fibrous red phosphorus (P), at 300 K; r2SCAN+rVV10; median group velocity of heat-carrying phonons along the direction of highest thermal conductivity 3.2 km/s; median lifetime of phonons carrying heat along the best-conducting direction 11 ps
rhombohedral WS<sub>2</sub>, at 300 K; r2SCAN+rVV10; median group velocity of heat-carrying phonons along the direction of highest thermal conductivity 2.5 km/s; median lifetime of phonons carrying heat along the best-conducting direction 66 ps
ZrSeS<sub>2</sub> (No. 11), at 600 K; r2SCAN+rVV10; median group velocity of heat-carrying phonons along the direction of highest thermal conductivity 2.5 km/s; median lifetime of phonons carrying heat along the best-conducting direction 9.8 ps
Fe<sub>2</sub>Sr<sub>3</sub>O<sub>4</sub>Cl<sub>2</sub> (No. 139), at 300 K; r2SCAN+U; median group velocity of heat-carrying phonons along the direction of highest thermal conductivity 2.4 km/s; median lifetime of phonons carrying heat along the best-conducting direction 3.0 ps
diaspore (AlO<sub>2</sub>H) (No. 62), at 300 K; r2SCAN meta-GGA; median group velocity of heat-carrying phonons along the direction of highest thermal conductivity 4.0 km/s; median lifetime of phonons carrying heat along the best-conducting direction 4.1 ps
BiMgK (No. 129), at 300 K; r2SCAN+rVV10; median group velocity of heat-carrying phonons along the direction of highest thermal conductivity 1.2 km/s; median lifetime of phonons carrying heat along the best-conducting direction 21 ps
AgRuP<sub>2</sub>O<sub>8</sub> (No. 12), at 300 K; r2SCAN meta-GGA; median group velocity of heat-carrying phonons along the direction of highest thermal conductivity 2.6 km/s; median lifetime of phonons carrying heat along the best-conducting direction 1.6 ps
NbS<sub>4</sub> (No. 15), at 300 K; r2SCAN+rVV10; v<sub>median</sub> of heat carriers along the axis of smallest κ 1.2 km/s; median phonon scattering time for heat-carrying modes in the direction of poorest heat conduction 16 ps
VCdO<sub>3</sub> (No. 62), at 300 K; r2SCAN+U; v<sub>median</sub> of heat carriers along the axis of smallest κ 1.6 km/s; median phonon scattering time for heat-carrying modes in the direction of poorest heat conduction 10 ps
Fe<sub>2</sub>H<sub>3</sub>P<sub>3</sub>O<sub>9</sub> (No. 176), at 600 K; r2SCAN+U; v<sub>median</sub> of heat carriers along the axis of smallest κ 1.6 km/s
α-NaVO3 (C2/c), at 300 K; r2SCAN meta-GGA; v<sub>median</sub> of heat carriers along the axis of smallest κ 1.7 km/s
CrAlPt<sub>2</sub>O<sub>8</sub> (No. 71), at 300 K; r2SCAN meta-GGA; median group velocity of heat-carrying phonons along the direction of highest thermal conductivity 3.4 km/s; median lifetime of phonons carrying heat along the best-conducting direction 24 ps
In<sub>4</sub>HgP<sub>4</sub>S (No. 160), at 300 K; r2SCAN+rVV10; median group velocity of heat-carrying phonons along the direction of highest thermal conductivity 1.4 km/s; median lifetime of phonons carrying heat along the best-conducting direction 16 ps
AcOBr (No. 129), at 300 K; r2SCAN meta-GGA; median group velocity of heat-carrying phonons along the direction of highest thermal conductivity 1.6 km/s; median lifetime of phonons carrying heat along the best-conducting direction 11 ps
YBO<sub>2</sub>Te (No. 36), at 300 K; r2SCAN meta-GGA; median group velocity of heat-carrying phonons along the direction of highest thermal conductivity 3.1 km/s
Pt<sub>3</sub>FeO<sub>8</sub> (No. 186), at 600 K; r2SCAN meta-GGA; v<sub>median</sub> of heat carriers along the axis of smallest κ 1.6 km/s; median phonon scattering time for heat-carrying modes in the direction of poorest heat conduction 27 ps